Simulation summary

* EuMg3SiN4 (I41/a): DFT (r2SCAN) (remark: the magnetic order is undecided) magnetic moment per formula unit 7.00 μB
* Ni$_2$Pt$_4$Cu$_3$ (C2/m): DFT (r2SCAN) net magnetic moment 2.65 μB per formula unit
* BiAuBr$_6$ (C2/c): r2SCAN+D4 net moment per formula unit 0.00 μB
* Bi$_2$GaSnTe$_6$ (Cm): r2SCAN+rVV10 magnetic moment 0.00 μB/formula unit
* ε-lutetium sulfide: hybrid DFT (HSE06) net moment per formula unit 0.00 μB
* CrO4Ru (I41md): r2SCAN+U total spin moment 0.00 μB per formula unit
* technetium dioxide (P4$_2$/mnm): DFT (r2SCAN) total spin moment 0.00 μB/formula unit
* Tb$_2$NiBi$_4$ (P$\bar{4}$m2): r2SCAN+rVV10 (remark: 4f moments left out) net magnetic moment 0.00 μB per formula unit
* CsRbSe (F-43m): r2SCAN+rVV10 magnetic moment per formula unit 0.00 μB
* K$_3$As$_2$ (P2$_1$): r2SCAN+rVV10 net moment per formula unit 0.00 μB
* Cs$_2$SnAs$_2$ (Ibam): r2SCANh total magnetic moment 0.00 μB/formula unit
* Hf$_3$FeCo$_2$Pt$_6$ (C2/m): optB88-vdW (remark: another spin order may be lower) total spin moment 3.59 μB/formula unit